DFT results

crystal & space group & system & method & remark & result & measured \\
\hline
Ti$_{8}$W & I4/mmm, no. 139 & - & PET-OMAD-S (machine-learned potential) & - & volume 16.4 Å³ per atom & - \\
Zr$_{2}$Ru$_{5}$InSi$_{2}$ & P4/mbm, no. 127 & - & r2SCAN & - & bulk modulus 209 GPa & - \\
scandium sesquiselenide (Sc$_{2}$Se$_{3}$) & R$\bar{3}$m, no. 166 & at 600 kelvin & r²SCAN+rVV10 & - & cubic forces at classical thermal displacements percent of harmonic 28; four phonon percent of heat carrying phonons scattering 11; tunnelling percent of conductivity 5 & - \\
thortveitite-type dimanganese diphosphate & C2/m, no. 12 & - & r²SCAN+U & has imaginary modes & most imaginary phonon frequency -32 cm-1; highest phonon frequency 1216 cm-1; highest longitudinal phonon frequency at gamma 1207 cm-1 & - \\
chalcopyrite zinc silicon diphosphide & I$\bar{4}$2d, no. 122 & -0.8% equibiaxial strain in (001) & r²SCAN50 & - & calculated band gap 4.21 eV & unstrained ZnSiP2 (chalcopyrite, I-42d): band gap 2.1 eV \\
silicon monotelluride (SiTe) & Cmc2$_{1}$, no. 36 & at 300 kelvin & r²SCAN+rVV10 & - & lattice thermal conductivity within one 100 nm grain (a) 8.1 W/(m K); lattice thermal conductivity within one 100 nm grain (b) 0.78 W/(m K); lattice thermal conductivity within one 100 nm grain (c) 11 W/(m K) & - \\
Ir2GeAs & Pmc21 & 193Ir Mössbauer spectrum & r2SCAN & - & mean isomer shift against Ir metal -1.00 mm/s & - \\
SrZn$_{2}$(AsO$_{4}$)$_{2}$ & P2$_{1}$/c, no. 14 & La atom occupying a Sr lattice site (La$_{Sr}$), in the growth regime where the defect forms most readily & r²SCAN with HSE06 band edges & - & formation energy with Fermi level in mid gap 0.03 eV & - \\
tetragonal Br1 K2 O1 Rb1 & P4/mmm, no. 123 & - & r²SCAN+rVV10 & - & energy above hull 31 meV/atom; cohesive energy 2.90 eV/atom; density 2.98 g/cm³ & - \\
Tl2NpGeS4 & P2/m & - & r²SCAN+rVV10 & - & electron density of states mass 6.5 m_e; effective density of conduction states at 300 K 4.2e+20 per cm³; distance to the next conduction band of its spin 0.03 eV; hole mass 0.52 m_e; hole density of states mass 0.57 m_e; effective density of valence states at 300 K 1.1e+19 per cm³ & - \\
Cd$_{3}$Dy & I4/mmm, no. 139 & - & PBEsol & - & lattice constant a 5.025 Å; lattice constant c 7.018 Å; density 9.367 g/cm³; mean distance to the nearest neighbour 3.064 Å; shortest distance from Dy to its first shell of neighbours 3.064 Å; longest distance from Dy to its first shell of neighbours 3.064 Å & - \\
Al2GeTe & I-42d & Co on Al's site & r²SCAN, against HSE06's band edges & - & defect's acceptor level, above the valence-band top 0.68 eV; defect's deepest level, from the nearer band edge 0.68 eV & - \\
Sc$_{4}$Ir$_{2}$Al & R$\bar{3}$m, no. 166 & - & r2SCAN & - & mean Bader basin volume (Sc) 11.6 Å³; mean Bader basin volume (Ir) 35.0 Å³; mean Bader basin volume (Al) 18.3 Å³ & - \\
Bi$_{2}$Cu$_{2}$O$_{2}$SeS & P4mm, no. 99 & neutral O monovacancy (V$_{O}$), O-rich chemical potentials & r2SCAN & - & unrelaxed formation energy 3.75 eV; change of net moment 0.0 μB & - \\
cubic Co2 Mg1 Ti1 & Fm-3m, no. 225 & - & r2SCAN & metallic, and in good metals electrons carry most of the heat & bulk over shear modulus 1.52; longitudinal sound speed 6.00 km/s; transverse sound speed 3.55 km/s; mean sound speed 3.93 km/s; Debye temperature 495 K; minimum lattice thermal conductivity 1.3 W/(m K) & - \\
BaSrGa2Si2 & P-3m1 & (10-10) surface, ending in Ga (out of GaSi) over Si (out of GaSi) and BaSr & r2SCAN & - & tensile surface stress averaged over directions 1.1 N/m & - \\